Computed values

[r²SCAN] Sc3IrO7 (space group C2221): cell volume V = 495.0 Å³, number of atoms in the cell = 44
[r²SCAN] NiAs-type NiBi (space group P63/mmc): cell volume V = 76.92 Å³, number of atoms in the cell = 4
[r²SCAN] rhombohedral Pt3Ru2 (space group R-3m, rhombohedral): cell volume (hexagonal axes, 15 atoms) = 219.0 Å³
[PBE+D3(BJ)] orthorhombic S6Se2TiW3 (space group Imm2, orthorhombic): unit-cell volume = 435.6 Å³, number of formula units Z = 2
[r²SCAN+rVV10] monoclinic tetrafluorophosphorane (space group P21/c, monoclinic): cell volume = 282.5 Å³, number of atoms in the cell = 24
[GGA-PBE] La2ScInO6 (space group Fm-3m): volume of the unit cell (Z = 4) = 562.6 Å³
[PET-OMAD-S (machine-learned potential)] KLiBi2O6 (space group R32): conventional cell volume (hexagonal axes) = 407.2 Å³, number of formula units Z = 3
[GGA-PBEsol] rock-salt magnesium telluride: unit cell volume = 206.0 Å³, number of formula units Z = 4